At the r2SCAN+rVV10 level, C14H10N2Se in C2/c shows an effective hole mass along a direction tilted 8° from the normal to the b–c plane of 3.2 m₀, an effective mass of holes in the b direction of 13 m₀ and a hole eff. mass (8° from c) of 14 m₀.
At the r2SCAN+rVV10 level, Cu(NH3)5F2·NH3 in P2_1 shows an effective mass of holes in the b direction of 22 m₀.